At the r2SCAN with spin–orbit coupling level, ZrInF5 in C2/c shows a hole-band spin splitting of 0.00 meV, a coefficient α of the SOC-induced valence-band spin splitting of 0.00 eV Å, a spin-orbit-induced spin splitting in the conduction band of 0.00 meV and a spin-splitting coefficient α for conduction electrons of 0.00 eV Å.

According to r²SCAN, Rh2VTa in P4/mmm has a maximum sphere-projected spin moment of 1.57 μ_B.

At the r2SCAN+U level, Ni3Se4O10Cl2 in C2/m (300 K) shows a size of cubic forces relative to harmonic forces in per cent for classical thermal motion of 16.

According to r2SCAN with spin–orbit coupling, electrons in the conduction band of K2CdCr2O8·2H2O in P-1 has a S (900 K, doping 1e+18 cm⁻³) of -806 μV/K, a S (900 K, doping 1e+19 cm⁻³) of -608 μV/K, a S (900 K, doping 1e+20 cm⁻³) of -409 μV/K and a S (900 K, doping 1e+21 cm⁻³) of -211 μV/K.

According to PBEsol, AgSmO3 in Pm-3m has a V/N of 13 Å3/atom.

At the r²SCAN level, InTi2 in P-3m1 shows a bulk modulus B of 104 GPa.

At the r²SCAN level, TiCr5P3 in P21/m shows a maximum sphere-projected spin moment of 2.53 μ_B.

At the r2SCAN with spin–orbit coupling level, half-Heusler RhHfSb shows a spin-orbit split-off energy of 0.054 eV, a hole-band spin splitting of 11 meV, a spin-orbit-induced spin splitting in the conduction band of 0.00 meV and a spin-splitting coefficient α for conduction electrons of 0.11 eV Å.

According to r2SCAN+D3(BJ), LaInSeS in Pm has an electron band mass of 0.60 m_e.

According to r2SCAN+rVV10, BaK5I6 in C2/m has a plasma energy of 1.84 eV, a vF,rms of 3.59 ×10⁵ m/s, a product of resistivity and mean free path of 54.2 ×10⁻¹⁶ Ω m², a minimum plasma frequency of 1.75 eV, a largest principal value of ωp of 1.97 eV and a ρ × λ (best axis) of 47.4 ×10⁻¹⁶ Ω m².

At the r²SCAN level, TiGa2O2 in P-3m1 shows a magnetization M of 0.0 μB/atom.

According to r2SCAN+rVV10, C9H13N3O in P-1 has an electron effective mass at 8° from the a axis of 1.5 m_e and an electron effective mass m* along a direction tilted 8° from the reciprocal axis b* of 2.1 m_e.